Computed values

Ca2Mg3Cu2 in No. 65 by DFT-r2SCAN -> elastic stiffness constant C44 21.9 GPa, elastic stiffness constant C55 30.5 GPa, elastic stiffness constant C66 29.9 GPa
ordered Hf0.75Zr0.25C in No. 221 by DFT-PBEsol -> DOS near E_F (about ±0.4 eV) 0.146 states/eV per atom
CaMgZn2Al2 in No. 164 by DFT-r2SCAN -> DOS near E_F (about ±0.4 eV) 0.348 states/eV per atom
NaLa3SiSe3 in No. 214 by DFT-r2SCAN -> average volume per atom 29.3 Å³/atom
Na2PuSnCl8 in No. 10 by r2SCAN+rVV10 -> convex hull distance ΔE_hull 94 meV/atom, crystal binding energy relative to isolated atoms 3.54 eV/atom, density 3.49 g/cm^3, formation energy per atom including spin-orbit coupling -1.879 eV/atom
Cs2RhNp2Se6 in No. 2 by r2SCAN+rVV10 -> DOS at E_F with SOC 0.27 per eV per atom
HfTiO4 in Pnc2, Sc substituting for Ti, 1 in 4 by DFT-PBEsol -> ΔE_sub 1.53 eV
LiAlCr4S8 in No. 216 by DFT-r2SCAN -> η of the EFG at Cr 0.34, unsigned quadrupole coupling constant (QCC) of Cr 2.05 MHz, frequency of the uppermost Cr NQR line 1.04 MHz